Calculated properties

Crystal, Space group, Method, Remark, Result
Pb2B2O5, No. 1, DFT (r2SCAN), signs depend on the cell's orientation, piezoelectric strain coefficient (d21) 3.8 pC/N; piezoelectric strain coefficient (d22) -3.5 pC/N; piezoelectric strain coefficient (d23) -1.5 pC/N; piezoelectric strain coefficient (d24) 5.8 pC/N; piezoelectric strain coefficient (d25) 4.3 pC/N; piezoelectric strain coefficient (d26) -17.3 pC/N
Tl3V5O14, No. 157, DFT (r2SCAN), signs depend on the cell's orientation, piezoelectric strain coefficient (d11) -3.9 pC/N; piezoelectric strain coefficient (d15) 42.5 pC/N; piezoelectric strain coefficient (d31) -0.1 pC/N; piezoelectric strain coefficient (d33) 14.5 pC/N
Na2In2SiS6, No. 9, DFT (r2SCAN), signs depend on the cell's orientation, piezoelectric strain coefficient (d31) -5.0 pC/N; piezoelectric strain coefficient (d32) 8.8 pC/N; piezoelectric strain coefficient (d33) -6.0 pC/N; piezoelectric strain coefficient (d35) -10.1 pC/N
potassium lanthanum tetraphosphate, No. 4, DFT (r2SCAN), signs depend on the cell's orientation, piezoelectric strain coefficient (d34) 3.6 pC/N; piezoelectric strain coefficient (d36) 1.4 pC/N
ZnIn2Te3S, No. 1, r2SCAN+rVV10 and r2SCAN, signs depend on the cell's orientation, piezoelectric strain coefficient (d11) 1.8 pC/N; piezoelectric strain coefficient (d12) -1.2 pC/N; piezoelectric strain coefficient (d13) -0.7 pC/N; piezoelectric strain coefficient (d14) 5.1 pC/N; piezoelectric strain coefficient (d15) -0.1 pC/N; piezoelectric strain coefficient (d16) 0.7 pC/N
Na3VO3S, No. 161, DFT (r2SCAN), signs depend on the cell's orientation, piezoelectric strain coefficient (d15) -1.7 pC/N; piezoelectric strain coefficient (d22) 2.3 pC/N; piezoelectric strain coefficient (d31) -1.7 pC/N; piezoelectric strain coefficient (d33) 2.7 pC/N
Ca2LaTaN4, No. 31, DFT (r2SCAN), signs depend on the cell's orientation, piezoelectric strain coefficient (d15) -3.5 pC/N; piezoelectric strain coefficient (d24) -3.7 pC/N; piezoelectric strain coefficient (d31) -33.6 pC/N; piezoelectric strain coefficient (d32) -26.2 pC/N; piezoelectric strain coefficient (d33) 83.5 pC/N
HfSnO4, No. 119, DFT (r2SCAN), signs depend on the cell's orientation, piezoelectric strain coefficient (d15) 1.9 pC/N; piezoelectric strain coefficient (d31) -1.1 pC/N
alpha-Pb3V2O8, C2, DFT (r2SCAN), signs depend on the cell's orientation, piezoelectric strain coefficient (d14) 15.8 pC/N; piezoelectric strain coefficient (d16) -38.1 pC/N; piezoelectric strain coefficient (d21) -10.4 pC/N; piezoelectric strain coefficient (d22) -31.2 pC/N; piezoelectric strain coefficient (d23) 3.4 pC/N; piezoelectric strain coefficient (d25) -8.5 pC/N
SnSbBS4, P21, r2SCAN+rVV10 and r2SCAN, signs depend on the cell's orientation, piezoelectric strain coefficient (d14) 4.5 pC/N; piezoelectric strain coefficient (d16) -9.7 pC/N; piezoelectric strain coefficient (d21) -9.1 pC/N; piezoelectric strain coefficient (d22) 1.1 pC/N; piezoelectric strain coefficient (d23) -4.3 pC/N; piezoelectric strain coefficient (d25) 22.5 pC/N
β-trilithium phosphate, -, DFT (r2SCAN), signs depend on the cell's orientation, piezoelectric strain coefficient (d15) -4.2 pC/N; piezoelectric strain coefficient (d24) -5.3 pC/N; piezoelectric strain coefficient (d31) -3.3 pC/N; piezoelectric strain coefficient (d32) -2.6 pC/N; piezoelectric strain coefficient (d33) 6.1 pC/N
Ca3Fe2N4, Imm2, r2SCAN and HSE06, signs depend on the cell's orientation, piezoelectric strain coefficient (d15) 12.8 pC/N; piezoelectric strain coefficient (d24) -7.6 pC/N; piezoelectric strain coefficient (d31) 9.1 pC/N; piezoelectric strain coefficient (d32) -12.7 pC/N; piezoelectric strain coefficient (d33) 9.2 pC/N
Al10Si2O19, No. 6, DFT (r2SCAN), signs depend on the cell's orientation, piezoelectric strain coefficient (d11) -0.1 pC/N; piezoelectric strain coefficient (d12) -0.1 pC/N; piezoelectric strain coefficient (d13) 0.4 pC/N; piezoelectric strain coefficient (d15) -0.4 pC/N; piezoelectric strain coefficient (d24) 2.5 pC/N; piezoelectric strain coefficient (d26) -1.2 pC/N
Ag3Cu3P2S8, No. 1, DFT (r2SCAN), signs depend on the cell's orientation, piezoelectric strain coefficient (d31) -0.1 pC/N; piezoelectric strain coefficient (d32) 0.5 pC/N; piezoelectric strain coefficient (d33) -0.2 pC/N; piezoelectric strain coefficient (d34) -1.6 pC/N; piezoelectric strain coefficient (d35) -7.1 pC/N; piezoelectric strain coefficient (d36) 0.5 pC/N
SrCaZnP2, Cmc21, DFT (r2SCAN), signs depend on the cell's orientation, piezoelectric strain coefficient (d15) 3.1 pC/N; piezoelectric strain coefficient (d24) -24.7 pC/N; piezoelectric strain coefficient (d31) 3.3 pC/N; piezoelectric strain coefficient (d32) -22.5 pC/N; piezoelectric strain coefficient (d33) 11.6 pC/N
Sr3Lu4O9, No. 146, DFT (r2SCAN), signs depend on the cell's orientation, piezoelectric strain coefficient (d11) -1.7 pC/N; piezoelectric strain coefficient (d14) 0.7 pC/N; piezoelectric strain coefficient (d15) 0.3 pC/N; piezoelectric strain coefficient (d22) 0.3 pC/N; piezoelectric strain coefficient (d31) 0.6 pC/N; piezoelectric strain coefficient (d33) -3.5 pC/N